formula  space group  system  method  Mn²⁺ luminescence energy from r2SCAN+U [eV]
Ca5(AsO4)3(OH)  P63  -  r2SCAN+U, scaled to measurement  2.03
CdHCl3  P21/m  -  r2SCAN+U, scaled to measurement  1.79
LiMg₆Zn₃Be₃ScS₁₄  Pm  ion: Mn2+  r2SCAN+U, scaled to measurement  1.91